DFT results

monoclinic Ti<sub>14</sub>PtNiBi<sub>16</sub>O<sub>56</sub> (C2)
functional: r2SCAN
volumetric mass density: 7.52 g/cm3
cohesive energy per atom: 5.31 eV atom⁻¹

tetragonal Al<sub>3</sub>ZrSc<sub>12</sub> (P4/mmm)
functional: r2SCAN
volumetric mass density: 3.28 g/cm3
decomposition energy (negative if stable): 52 meV atom⁻¹
cohesive energy per atom: 4.22 eV atom⁻¹
electronic DOS g(E<sub>F</sub>): 0.84 per eV per atom